Hf4ZrSe10 (C2/m)
functional: r²SCAN+D3(BJ)
volume of the unit cell: 755.4 Å³
number of formula units Z: 2
volume per atom: 25.18 Å³

Au2ZnSnTe4 (I-42m)
functional: MACE-MPA-0 (machine-learned potential)
volume of the unit cell: 524.1 Å³
number of atoms in the cell: 16
volume per atom: 32.76 Å³

HfZrMn2Fe2P4 (C222)
functional: GGA-PBEsol
volume of the unit cell: 252.2 Å³
number of formula units Z: 2

NaRuF6 (R-3)
functional: HISS
remark: doubtful: it relaxed to a cell whose proportions differ from the given one's by over 8%
volume of the unit cell (hexagonal axes, 24 atoms): 418.6 Å³

InGaAl2N4 (Cm)
functional: GGA-PBE
volume of the unit cell: 194.7 Å³
number of atoms in the cell: 16

LaAu3Al2 (P6/mmm)
functional: r²SCAN
volume of the unit cell: 120.1 Å³
number of formula units Z: 1

Be2BrCl3 (Cm)
functional: PBE+D3(BJ)
volume of the unit cell: 280.2 Å³
number of atoms in the cell: 12
volume per atom: 23.35 Å³

WMoSe4 (P-6m2)
functional: PET-OMAD-S+D3(BJ) (machine-learned potential)
volume of the unit cell: 112.5 Å³
number of formula units Z: 1
volume per atom: 18.75 Å³